Calculated properties

Y3Ir3Zn (space group Cmcm)
functional: r²SCAN
principal component of the electric field gradient at the zinc site: 10.5 ×10²¹ V/m²
η_Q(Zn): 0.43
absolute value of eQV_zz/h at the zinc nucleus: 30.9 MHz
highest nuclear quadrupole resonance frequency of zinc: 8.95 MHz

MoO(AsO4) (space group P4/n)
functional: r2SCAN+U+rVV10
principal component of the electric field gradient at the molybdenum site: 19.3 ×10²¹ V/m²
η_Q(Mo): 0.00
absolute value of eQV_zz/h at the molybdenum nucleus: 10.3 MHz
highest nuclear quadrupole resonance frequency of molybdenum: 3.09 MHz
principal component of the electric field gradient at the arsenic site: 1.87 ×10²¹ V/m²
η_Q(As): 0.01

CuAsF5 (space group C2/c)
functional: r2SCAN+U+rVV10
principal component of the electric field gradient at the copper site: -19.8 ×10²¹ V/m²
η_Q(Cu): 0.26
absolute value of eQV_zz/h at the copper nucleus: 105 MHz
highest nuclear quadrupole resonance frequency of copper: 53.3 MHz
principal component of the electric field gradient at the arsenic site: -25.9 ×10²¹ V/m²
η_Q(As): 0.15

K3Y3TiSe8 (space group R-3m)
functional: r2SCAN+rVV10
principal component of the electric field gradient at the titanium site: -0.144 ×10²¹ V/m²
η_Q(Ti): 0.00
absolute value of eQV_zz/h at the titanium nucleus: 0.861 MHz
highest nuclear quadrupole resonance frequency of titanium: 0.185 MHz